Within r²SCAN+SOC, a neutral niobium vacancy in Ta$_3$NbC$_2$N$_2$ (P$\bar{6}$m2, no. 187) (32-atom simulation cell) is found to have an electronic density of states near the Fermi level (within about 0.4 eV) of 0.397 states/eV per atom. Sr$_2$W$_3$O$_8$ (C2/m, no. 12) (-1.2% biaxial strain parallel to (010)) was studied in r2SCAN meta-GGA, where its electronic density of states near the Fermi level (within about 0.4 eV) equals 0.120 states/eV per atom, its strain energy per atom equals 4.051 meV/atom and its mean in-plane stress σ$_∥$ (positive = tensile) equals -3.769 GPa. ZnCuSnSiAs$_4$ (I$\bar{4}$, no. 82) was studied in r2SCAN meta-GGA, where its electronic density of states near the Fermi level (within about 0.4 eV) equals 0.341 states/eV per atom, its maximum zone-centre vibrational frequency of the computational cell equals 399.2 cm⁻¹ and its enthalpy of mixing ΔH$_{mix}$ from the I$\bar{4}$2m end members Zn$_2$SnSiAs$_4$ and Cu$_2$SnSiAs$_4$ equals 16.09 meV/atom. Within optB86b-vdW, CuAgP (F-43m) is found to have an electronic density of states near the Fermi level (within about 0.4 eV) of 0.427 states/eV per atom. Within DFT-LDA, Ta$_2$WMo$_2$Si$_3$ (C2/c, no. 15) is found to have an electronic density of states near the Fermi level (within about 0.4 eV) of 0.507 states/eV per atom. Within DFT (PBEsol), a substitutional iron impurity at the rhodium site (13-fold site) in Mg$_5$Rh$_6$P (C2/m, no. 12) (1 out of 12) is found to have an electronic density of states near the Fermi level (within about 0.4 eV) of 0.405 states/eV per atom, an electron spin polarization in an energy window around E$_F$ of -30.03 %, a net magnetic moment of the simulation cell (spin only) of 3.278 μ_B and a maximum local spin moment of 2.857 μ_B. Within r²SCAN+rVV10, CoCuSn4 (P4/mmm) is found to have an electronic density of states near the Fermi level (within about 0.4 eV) of 0.410 states/eV per atom. Within HSE03, CaSn$_2$ (R$\bar{3}$m, no. 166) is found to have an electronic density of states near the Fermi level (within about 0.4 eV) of 0.171 states/eV per atom.